Calculated properties

Compound; Space group; Theory; Result
Ca₂CdO₆U; Fm3̄m; PBEsol; "conventional cell volume 598.7 Å³; number of atoms in the cell 40; volume per atom 14.97 Å³"
La₃SSb₂; P3̄m1; HSE06; "cell volume 188.7 Å³; number of atoms in the cell 6"
InRh; P2₁3; HSE06; "conventional cell volume (Z = 4) 135.5 Å³; volume per atom 16.93 Å³"
Pt₃Sb; Pm3̄m; r2SCAN; "volume of the unit cell 66.76 Å³; number of formula units Z 1"
Cr₂Cu₅Ni; I4/mmm; PET-OMat-S (machine-learned potential); "conventional cell volume 199.3 Å³; number of atoms in the cell 16"
AcGaO₅Ti; C2/c; r2SCAN; "volume of the unit cell 423.4 Å³; number of formula units Z 4; volume per atom 13.23 Å³"
CaRaSe₂; R3̄m; PET-MAD-S 1.6 (machine-learned potential); conventional cell volume (hexagonal axes, Z = 3) 394.0 Å³
AuTaTi₂; Fm3̄m; r2SCAN; "volume of the conventional unit cell (16 atoms) 266.6 Å³; volume per atom 16.66 Å³"
AlLu₂O₆Y; R3̄; PBEsol; volume of the unit cell (hexagonal axes, 30 atoms) 366.3 Å³
AlGa₂La₃Mg₃Si₃; C2; PBEsol; "volume of the unit cell 548.6 Å³; number of formula units Z 2"
Ga4Br3Cl; Cm; rVV10; "unit cell volume 467.2 Å³; number of atoms in the cell 16; volume per atom 29.20 Å³"
CuNbTaW; P4mm; r2SCAN; "cell volume 63.80 Å³; number of formula units Z 1"
HfScIr2; Fm-3m; r2SCAN+rVV10; "unit-cell volume 270.4 Å³; number of formula units Z 4"
B₄Rh₄Sm; P4₂/nmc; r2SCAN; "unit cell volume 211.9 Å³; number of atoms in the cell 18; volume per atom 11.77 Å³"
Hg3UTe2Cl6; P21/c; r2SCAN+rVV10; "cell volume V 731.3 Å³; number of formula units Z 2"
CuThNS; R-3m; r2SCAN; "cell volume (hexagonal axes) 414.5 Å³; number of atoms in the cell 24"